When Pr3Pd6Ga2 (Immm) is calculated with r²SCAN, the unit cell volume is 441.1 Å³, the number of formula units Z is 2 and the volume per atom is 20.05 Å³.
We ran PET-OMAD-S (machine-learned potential) on Ca2Pd2Zn (C2/m) and found that its cell volume V (10 atoms) is 206.5 Å³.
When Hf3ZrS3Se5 (P3m1) is calculated with PBE+D3(BJ), the unit cell volume is 278.7 Å³ and the number of atoms in the cell is 12.
When CaCd2 (P6/mmm) is calculated with r2SCAN+SOC, the volume of the conventional unit cell is 77.45 Å³ and the number of atoms in the cell is 3.
We ran r2SCAN+rVV10 on LiAuThTe3 (Cmcm) and found that its volume of the conventional unit cell is 721.2 Å³ and its number of formula units Z is 4.
We ran PBEsol on Rb2LaInO4 (P2/m) and found that its volume of the conventional unit cell (Z = 1) is 138.8 Å³.
When Mg2Tm12V2Fe (I4/mmm) is calculated with PBE, the unit cell volume is 902.0 Å³, the number of formula units Z is 2 and the volume per atom is 26.53 Å³.
When Zr2FeAu (Pmc21) is calculated with PBEsol, the volume of the conventional unit cell is 143.0 Å³ and the number of atoms in the cell is 8.